Computed values

Ni3Pd3Se8 (space group R-3m); DFT (r2SCAN); 3d-projected local density of states at the Fermi level per eV per nickel atom 0.76; 4d-projected local density of states at the Fermi level per eV per palladium atom 0.31; 4p-projected local density of states at the Fermi level per eV per selenium atom 0.48
La<sub>2</sub>Co (space group P-1); DFT (r2SCAN); 5d-projected local density of states at the Fermi level per eV per lanthanum atom 0.59; 4f-projected local density of states at the Fermi level per eV per lanthanum atom 0.053; 3d-projected local density of states at the Fermi level per eV per cobalt atom 0.31
Ni<sub>6</sub>Ga<sub>2</sub>N (space group P4/mmm); DFT (r2SCAN); 3d-projected local density of states at the Fermi level per eV per nickel atom 0.90; 4s-projected local density of states at the Fermi level per eV per gallium atom 0.074; 4p-projected local density of states at the Fermi level per eV per gallium atom 0.20; 2p-projected local density of states at the Fermi level per eV per nitrogen atom 0.52
Ag<sub>2</sub>Sb (space group C2/m); DFT (r2SCAN); 4d-projected local density of states at the Fermi level per eV per silver atom 0.057; 5s-projected local density of states at the Fermi level per eV per antimony atom 0.039; 5p-projected local density of states at the Fermi level per eV per antimony atom 0.63
Ti<sub>2</sub>AgZn (space group P4mm); DFT (r2SCAN); 3d-projected local density of states at the Fermi level per eV per titanium atom 0.75; 4d-projected local density of states at the Fermi level per eV per silver atom 0.037; 3d-projected local density of states at the Fermi level per eV per zinc atom 0.010
MgCuSi (space group C2/m); DFT (r2SCAN); 3d-projected local density of states at the Fermi level per eV per copper atom 0.074; 3p-projected local density of states at the Fermi level per eV per silicon atom 0.35
Mg<sub>2</sub>NbRh<sub>3</sub> (space group P-3m1); DFT (r2SCAN); 4d-projected local density of states at the Fermi level per eV per niobium atom 0.37; 4d-projected local density of states at the Fermi level per eV per rhodium atom 0.16
CeEuPt<sub>2</sub>Ge<sub>4</sub> (space group Amm2); DFT (r2SCAN); 5d-projected local density of states at the Fermi level per eV per cerium atom 0.44; 4f-projected local density of states at the Fermi level per eV per cerium atom 0.74; 5d-projected local density of states at the Fermi level per eV per europium atom 0.37; 4f-projected local density of states at the Fermi level per eV per europium atom 1.03; 5d-projected local density of states at the Fermi level per eV per platinum atom 0.25; 4s-projected local density of states at the Fermi level per eV per germanium atom 0.073
MoFe5Pt6 (space group Immm); DFT (r2SCAN); 4d-projected local density of states at the Fermi level per eV per molybdenum atom 1.00; 3d-projected local density of states at the Fermi level per eV per iron atom 0.59; 5d-projected local density of states at the Fermi level per eV per platinum atom 0.26
Cu<sub>6</sub>Ge<sub>5</sub> (space group C2/c); DFT (r2SCAN); 3d-projected local density of states at the Fermi level per eV per copper atom 0.12; 4s-projected local density of states at the Fermi level per eV per germanium atom 0.097; 4p-projected local density of states at the Fermi level per eV per germanium atom 0.42
Zr<sub>2</sub>AsSe<sub>2</sub> (space group R-3m); r2SCAN+rVV10; 4d-projected local density of states at the Fermi level per eV per zirconium atom 0.62; 4s-projected local density of states at the Fermi level per eV per arsenic atom 0.010; 4p-projected local density of states at the Fermi level per eV per arsenic atom 0.079; 4p-projected local density of states at the Fermi level per eV per selenium atom 0.16
Ba<sub>3</sub>Rh<sub>4</sub>Cu<sub>2</sub> (space group C2/m); DFT (r2SCAN); 5d-projected local density of states at the Fermi level per eV per barium atom 0.21; 4d-projected local density of states at the Fermi level per eV per rhodium atom 0.80; 3d-projected local density of states at the Fermi level per eV per copper atom 0.15